Computed values

When LiMnVF6 [P42nm] is calculated with HSE06, the calculated lowest direct bandgap is 3.59 eV.

We ran GW (G₀W₀@r2SCAN) on scandium fluoride [P6/mmm, #191] and found that its calculated lowest direct bandgap is 12.07 eV, its Z_VBM is 0.79 and its renormalisation factor Z at the conduction-band minimum is 0.82.

When B1 barium selenide is calculated with r2SCANh, the calculated lowest direct bandgap is 3.15 eV, the mass density is 4.90 g/cm3 and the E_compound − E_competing phases is -345 meV atom⁻¹. When it is measured, the smallest direct gap is 3.66 eV (NaCl type, single crystal, 2 K, direct gap at X point) and the density is 5.02 g/cm³ (B1).

When scandium dioxide [C2/m, #12] is calculated with r2SCANh, the calculated lowest direct bandgap is 5.05 eV, the mass density is 4.07 g/cm3 and the E_compound − E_competing phases is 87 meV atom⁻¹.